{"compound": "Ba₆RhP₂", "space_group": "C2/m", "method": "r2SCAN+rVV10", "layer thickness between outermost atomic planes [Å]": 3.53, "interlayer d-spacing of the bulk [Å]": 7.69, "d_min (interlayer, atom to atom) [Å]": 5.07}
{"compound": "TiTa₂Al", "space_group": "P4/mmm", "method": "r2SCAN", "plasma frequency [eV]": 4.05, "rms band velocity at the Fermi level [×10⁵ m/s]": 3.28, "ρλ [×10⁻¹⁶ Ω m²]": 10.9, "lowest plasma frequency ωp [eV]": 3.50, "ωp,max [eV]": 4.30, "electrical resistivity times electron mean free path (ρ·λ) for transport along the best axis [×10⁻¹⁶ Ω m²]": 10.3}
{"compound": "Ca3ZnGe5O14", "space_group": "P321", "method": "r2SCAN", "convex hull distance ΔE_hull [meV atom⁻¹]": 25, "crystal binding energy relative to isolated atoms [eV/atom]": 5.17, "calculated density [g/cm3]": 4.55}
{"compound": "LuMo2Si2", "space_group": "I4/mmm", "method": "PBEsol", "softest optical mode frequency at q = 0 (negative if unstable) [cm-1]": -116.4}
{"compound": "CsScP₂Se₄S₃", "space_group": "C2", "method": "r2SCAN+rVV10", "convex hull distance ΔE_hull [meV atom⁻¹]": 5, "crystal binding energy relative to isolated atoms [eV/atom]": 3.81, "calculated density [g/cm3]": 3.57}
{"compound": "Y2MnCo3", "space_group": "P63/mmc", "method": "r2SCAN", "mean Bader atomic volume of yttrium [Å³]": 15.2, "mean Bader atomic volume of manganese [Å³]": 16.2, "mean Bader atomic volume of cobalt [Å³]": 17.3}
{"compound": "Sr3Mg7Zn2", "space_group": "R-3m", "method": "r2SCAN", "zz component of the Zn electric-field-gradient tensor in its principal axis system [×10²¹ V/m²]": -3.07, "Zn quadrupolar asymmetry parameter ηQ": 0.00, "absolute value of eQV_zz/h at the zinc nucleus [MHz]": 9.06, "highest nuclear quadrupole resonance frequency of zinc [MHz]": 2.72}
{"compound": "Y₄Ti₃GeO₁₄", "space_group": "R3̄m", "system": "yttrium-site vacancy (VY), Wyckoff site 3a, x = 0, y = 0, z = 0", "method": "HSE06", "(3+/0) defect level above the top of the valence band [eV]": 0.82, "(3+/0) defect level below the bottom of the conduction band [eV]": 3.67}
{"compound": "BaSn₄Bi₂", "space_group": "C2/m", "method": "r2SCAN+rVV10", "width of the energy range where the principal components of Re ε differ in sign [eV]": 0.00, "average interband ε₂ between 800 and 2500 nm": 61}
{"compound": "Ta₂W₄Ti", "space_group": "R3̄m", "method": "PET-MAD-S 1.6 (machine-learned potential)", "cell volume per atom [Å3/atom]": 17}
{"compound": "C6H4N2O6", "space_group": "P21/c", "method": "r2SCAN+rVV10 shifted to the HSE06 gap", "n(589 nm) at 43° from c": 1.76, "b-axis refractive index at 589 nm": 1.94, "index of refraction at 589 nm along a principal axis tilted 43° from a": 2.49}
{"compound": "NbCrB₄", "space_group": "P6/mmm", "method": "r2SCAN", "shear modulus of elasticity [GPa]": 208, "Young modulus [GPa]": 490, "Poisson's ratio ν": 0.17, "calculated density [g/cm3]": 6.04, "bulk modulus [GPa]": 243, "universal anisotropy index (5G_V/GR + KV/KR − 6)": 0.38}